Crystal	Space group	Case	Method	Result
NiCo₂Ti₃	C2/c	[001] axis strained uniaxially by -0.75%	GGA-PBEsol	density of states within about 0.4 eV of the Fermi level 0.732 states/eV per atom; energy relative to the unstrained cell 0.556 meV/atom; uniaxial stress, positive in tension -1.573 GPa
ScHfB₄	P6/mmm	superlattice period 2 + 2	r²SCAN+rVV10	density of states within about 0.4 eV of the Fermi level 0.188 states/eV per atom
Al₆WMoTi₄	C2/m	-	WC	density of states within about 0.4 eV of the Fermi level 0.619 states/eV per atom
Zr6RuBi2	P31m	neutral Bi vacancy, 27-atom cell	optB86b-vdW	density of states within about 0.4 eV of the Fermi level 1.052 states/eV per atom
ε-Ag3Sn	Pmmn	-	r²SCAN+D3(BJ)-ATM	density of states within about 0.4 eV of the Fermi level 0.260 states/eV per atom
Ir₂SrB₂	Fddd	neutral Sr vacancy (VSr), calculated in a cell of 30 atoms	GGA-PBEsol	density of states within about 0.4 eV of the Fermi level 0.209 states/eV per atom
B2 RuV	-	-	LDA (VWN)	density of states within about 0.4 eV of the Fermi level 1.669 states/eV per atom
AgAu₂Pd₆	C2/m	-	r²SCAN	density of states within about 0.4 eV of the Fermi level 1.167 states/eV per atom
NiCoCaSi₂	I4̄m2	-	r²SCAN+rVV10	density of states within about 0.4 eV of the Fermi level 0.605 states/eV per atom
Mo₄NbSi	Amm2	-	r²SCAN	density of states within about 0.4 eV of the Fermi level 0.735 states/eV per atom; highest zone-centre vibration of the computed cell 308.3 cm⁻¹; energy of mixing from Nb5Si and Mo5Si in the Cmmm structure -25.16 meV/atom
Al₂HfMg	P4/mmm	Ag replacing Mg (AgMg), on 1 of 8 sublattice sites	HSE	density of states within about 0.4 eV of the Fermi level 0.251 states/eV per atom
InAl₅As₆	P3̄1m	[11̄00] axis strained uniaxially by -3%	HSE	density of states within about 0.4 eV of the Fermi level 0.224 states/eV per atom; energy relative to the unstrained cell 5.691 meV/atom; uniaxial stress, positive in tension -3.050 GPa
Ag6Cu	I4/mmm	Cd substituting for Ag (site 1 of 3), 1 in 30	GGA-PBEsol	density of states within about 0.4 eV of the Fermi level 0.268 states/eV per atom
lacunar spinel GaNb₄S₈	-	P = 2 GPa	GGA-PBEsol	density of states within about 0.4 eV of the Fermi level 0.478 states/eV per atom
Mo3Ir	Pm-3n	Hf substituting for Mo, 16.7% Hf	r²SCAN	density of states within about 0.4 eV of the Fermi level 0.946 states/eV per atom
Ta₂PdO₆	P4₂/mnm	-	vdW-DF3-opt1	density of states within about 0.4 eV of the Fermi level 0.479 states/eV per atom